DFT results

Q: What does r2SCAN+rVV10 give for glassy Se0.74As0.26 (remark: a learned potential made the glass; this method failed its lab check; its conductivities tend to be low)?
A: The thermal conductivity (Allen-Feldman, 600 K) is 0.146 W/(m·K).

Q: What does r2SCAN+rVV10 give for ordered Hg0.5Cd0.5Te in Cm (temp. 300 K)?
A: The lattice thermal conductivity along the a axis is 0.56 W/(m·K), the lattice thermal conductivity along [010] is 0.67 W/(m·K) and the κL,c is 0.55 W/(m·K).

Task: estimate the r2SCAN shifted to the HSE06 gap result for CaZnSiO4 in Cmcm.
Answer: direct absorption edge (α = 1 μm⁻¹) 5.54 eV, theoretical absorption onset energy minus bandgap 0.65 eV, direct absorption edge (α = 10 μm⁻¹) 6.48 eV, direct contribution to the absorption coefficient at 589 nm 0.00 per μm and theoretical maximum power conversion efficiency of a 0.5 μm thick solar cell from direct absorption 0.0 %

Task: estimate the HSE06 hybrid DFT result for C12H28N6NiO6 in P-1.
Answer: theoretical minimum direct band gap 3.76 eV

Task: estimate the HSE06 + SOC result for CB electrons in CIPS (CuInP2S6) in Cc.
Answer: peak τ-scaled power factor σS²/τ at room temperature 3.0 ×10¹⁰ W/(m K² s), peak τ-scaled power factor σS²/τ at 600 K 7.0 ×10¹⁰ W/(m K² s) and peak τ-scaled power factor σS²/τ at 900 K 12 ×10¹⁰ W/(m K² s)

Q: What does GGA-PBEsol give for HgCd4STe4 in R3m (+1.6% biaxial strain parallel to (0001))?
A: The strain energy Es is 3.783 meV atom⁻¹ and the ⟨σ∥⟩ (tension positive) is 1.161 GPa.

Q: What does PET-OMAD-S (machine-learned potential) give for CdWN2 in P63/mmc?
A: The min. optical phonon freq. at Γ (imag. as negative) is 35.60 cm⁻¹.

Task: estimate the r2SCAN meta-GGA result for Sc2Ag in Cmcm.
Answer: nearest-neighbour bond length d(Sc–Ag) 2.89 Å

Task: estimate the r2SCAN+U+rVV10 result for CrGe2F6 in C2/c.
Answer: n(F 2p) per atom summed over filled states 5.6 and centre of gravity of the occupied F 2p states with respect to the top of the valence band -5.32 eV

Q: What does r2SCAN+rVV10 give for P63/mmc Sr(0001) on F-43m ZnS(110)?
A: The shortest interatomic distance across the interface is 2.87 Å and the interfacial dipole is -1.40 eV.

Q: What does r2SCAN meta-GGA give for MoNiP in P-62m?
A: The rigidity modulus is 101 GPa, the E is 267 GPa, the transverse contraction ratio is 0.33, the volumetric mass density is 8.47 g/cc, the bulk modulus is 256 GPa and the universal anisotropy factor AU is 0.09.
Experimentally, it has a density of 8.26 g/cm³ (ordered Fe2P (C22) type, measured density).

Task: estimate the r2SCAN meta-GGA result for the largely disordered AlPt/amorphous HfO2 interface, with 2 O/nm² at the interface (remark: a learned potential made the glass; this method failed its lab check).
Answer: eWF 3.998 eV

Q: What does r2SCAN meta-GGA give for ZrTiPt in Imma?
A: The zirconium electric field gradient (Vzz) is 3.19 ×10²¹ V/m², the EFG asymmetry parameter η at the Zr site is 0.15, the Zr quadrupolar coupling constant CQ (absolute value) is 13.6 MHz, the highest ν_NQR(Zr) is 4.05 MHz, the titanium electric field gradient (Vzz) is -2.20 ×10²¹ V/m² and the EFG asymmetry parameter η at the Ti site is 0.92.

Task: estimate the r2SCAN+rVV10 result for P-6m2 MoC(10-10) on P-6m2 InSe(0001).
Answer: shortest interatomic distance across the interface 1.96 Å and interfacial dipole 0.238 eV

Task: estimate the GGA-PBEsol result for Ca3ZnO4 in Cmmm (-1.6% uniaxial strain along [001]).
Answer: min. optical phonon freq. at Γ (imag. as negative) -69.36 cm⁻¹, relative permittivity εr (electronic contribution, averaged over directions) 4.253 and long-wavelength refractive index n∞ averaged over polarisation directions 2.062

Task: estimate the r2SCAN meta-GGA result for Rb3BaMg2H9 in P-3m1.
Answer: in-plane (ab) hole effective mass 0.86 m0 and m*h,∥c 1.0 m0